Computed values

Formula & Symmetry & System & Method & Remark & Result \\
\hline
orthorhombic TlLaGeSe4 & Pbca, #61 & H_i defect & r2SCAN+rVV10 with HSE06 band edges & - & transition level ε(+1/−1) measured from the VBM 1.27 eV; transition level ε(+1/−1) measured down from the CBM 0.72 eV \\
γ-tungstic oxide & - & Gd_W defect, site 4e at 0.03 0.03 0.28 & hybrid DFT (HSE06) & 4f levels left out & transition level ε(+1/0) measured from the VBM 1.08 eV; transition level ε(+1/0) measured down from the CBM 1.82 eV \\
PdSO4 & C2/c & Pd vacancy & r2SCAN with HSE06 band edges & further charges may be stable & transition level ε(−1/−2) measured from the VBM 2.13 eV; transition level ε(−1/−2) measured down from the CBM 1.02 eV \\
rhombohedral ZnAlAsS & R3m, #160 & Pm_Zn defect & r2SCAN with HSE06 band edges & further charges may be stable; 4f levels left out & transition level ε(+1/−1) measured from the VBM 2.14 eV; transition level ε(+1/−1) measured down from the CBM 0.13 eV \\
amorphous Ta2O5 & - & interstitial Au, mean over sites & hybrid DFT (HSE06) & this method failed its lab check; a learned potential made the glass & transition level ε(+3/+2) measured from the VBM 1.88 eV; transition level ε(+3/+2) measured down from the CBM 3.00 eV; transition level ε(+2/+1) measured from the VBM 1.39 eV; transition level ε(+2/+1) measured down from the CBM 3.50 eV; transition level ε(+1/0) measured from the VBM 4.10 eV; transition level ε(+1/0) measured down from the CBM 0.78 eV \\
monoclinic calcium pyrotantalate (Ca2Ta2O7) & C2/m, #12 & La_Ca defect & r2SCAN with HSE06 band edges & - & transition level ε(+1/0) measured from the VBM 5.05 eV; transition level ε(+1/0) measured down from the CBM 1.20 eV \\
h-boron nitride & - & C_B–H_i center & hybrid DFT (HSE06) & - & transition level ε(+2/0) measured from the VBM 1.33 eV; transition level ε(+2/0) measured down from the CBM 4.22 eV \\
orthorhombic BaSbO(BO3) & Pnma, #62 & N_O defect, site 8d at 0.21 0.51 0.39 & r2SCAN with HSE06 band edges & - & transition level ε(0/−1) measured from the VBM 1.79 eV; transition level ε(0/−1) measured down from the CBM 3.04 eV \\
trigonal ordered Mg0.5Cd0.5Te & P3m1, #156 & N_Te defect, site 1b at 1/3 2/3 0.12 & r2SCAN+rVV10 with HSE06 band edges & - & transition level ε(0/−1) measured from the VBM 0.15 eV; transition level ε(0/−1) measured down from the CBM 2.07 eV \\
melt-quenched amorphous O66.67Zr33.33 & - & Ga_Zr defect, mean over sites & DFT (r2SCAN) & the same calculation in HSE06 failed its lab check; a learned potential made the glass & transition level ε(0/−1) measured from the VBM 0.31 eV; transition level ε(−1/−2) measured from the VBM 3.92 eV; transition level ε(−2/−3) measured from the VBM 3.56 eV; transition level ε(−1/−3) measured from the VBM 3.74 eV \\
tetragonal Ca4AsPO & I4mm, #107 & V_Ca defect, site 4b at 0 0.5 0.17 & hybrid DFT (HSE06) & - & transition level ε(−1/−2) measured from the VBM 0.06 eV; transition level ε(−1/−2) measured down from the CBM 1.97 eV \\
orthorhombic Mg8B5N10I & Imma, #74 & C_N defect, site 16j at 0.14 0.12 0.1 & hybrid DFT (HSE06) & - & transition level ε(0/−1) measured from the VBM 2.01 eV; transition level ε(0/−1) measured down from the CBM 1.92 eV \\
YBiO3 & R3c & interstitial Y & hybrid DFT (HSE06) & - & transition level ε(+3/+1) measured from the VBM 2.61 eV; transition level ε(+3/+1) measured down from the CBM 1.69 eV \\
In12Ga4Ir2O15 & Pnn2 & O vacancy, site 4c at 0.2 0.56 0.23 & hybrid DFT (HSE06) & By its imaginary polar vibration the perfect crystal would distort at 0 K, and these numbers are for the undistorted form & transition level ε(+2/0) measured from the VBM 1.49 eV; transition level ε(+2/0) measured down from the CBM 0.90 eV \\
low quartz (silicon dioxide) & - & Al_Si–Na_i center & hybrid DFT (HSE06) & - & transition level ε(+1/0) measured from the VBM 0.45 eV; transition level ε(+1/0) measured down from the CBM 7.33 eV \\
monoclinic LiSn2BrCl4 & C2/m, #12 & V_Br defect & DD-RSH-CAM & By its imaginary polar vibration the perfect crystal would distort at 0 K, and these numbers are for the undistorted form & transition level ε(+1/−1) measured from the VBM 2.72 eV; transition level ε(+1/−1) measured down from the CBM 1.29 eV \\